When Ti$_5$Ru(001) [P4/mmm] is calculated with DFT-r2SCAN, the adsorption energy of whole CH4 in r2SCAN is -0.10 eV.